First-principles data

Calculations on SrZn$_{2}$N$_{2}$ (space group No. 164) with DFT-PBEsol yield a conventional cell volume (Z = 1) of 66.26 Å³. Calculations on Na$_{2}$CdCl$_{4}$ (space group No. 65) with r2SCAN+D3(BJ) yield a conventional cell volume (14 atoms) of 338.0 Å³. With r2SCAN+rVV10, we obtain for BaSnS$_{2}$ (space group No. 14) a conventional cell volume (Z = 4) of 448.6 Å³ and a volume per atom of 28.04 Å³. With MS1, we obtain for potassium sodium hexafluorosilicate (space group No. 149) a conventional cell volume of 138.9 Å³ and a number of atoms in the cell of 9. With DFT-PBE, we obtain for TiWAl$_{4}$ (space group No. 38) a conventional cell volume (Z = 2) of 186.5 Å³. With r2SCAN+D3(BJ), we obtain for TaNb$_{2}$Se$_{6}$H$_{3}$ (space group No. 8) a conventional cell volume of 403.3 Å³, a number of formula units Z of 2 and a volume per atom of 16.80 Å³. With r2SCAN+rVV10, we obtain for K$_{2}$SnI$_{2}$Cl$_{2}$ (space group No. 12) a conventional cell volume of 518.7 Å³, a number of atoms in the cell of 14 and a volume per atom of 37.05 Å³. Calculations on ZnHgSe$_{2}$ (space group No. 8) with DFT-PBEsol yield a conventional cell volume (16 atoms) of 406.9 Å³. Calculations on Sr$_{2}$AlGeP (space group No. 11) with r2SCAN+rVV10 yield a conventional cell volume (10 atoms) of 283.6 Å³. With DFT-r2SCAN, we obtain for CoScN (space group No. 129) a conventional cell volume of 70.08 Å³ and a number of formula units Z of 2. Calculations on KPbInCl6 (space group P-31c) with r2SCAN+rVV10 yield a conventional cell volume (Z = 2) of 549.7 Å³. Calculations on CdHg3Zn2Te6 (space group P3m1) with SevenNet-l3i5 (machine-learned potential) yield a conventional cell volume (12 atoms) of 412.6 Å³ and a volume per atom of 34.39 Å³.